Calculated properties

| crystal | symmetry | functional | total magnetic moment [μB per formula unit] |
|---|---|---|---|
| Mg₃MoN₄ | P-1 | PBEsol | 0.00 |